First-principles data

[r2SCANh] InO₃Ta (Fd3̄m, no. 227): net magnetic moment per f.u. = 0.00 Bohr magnetons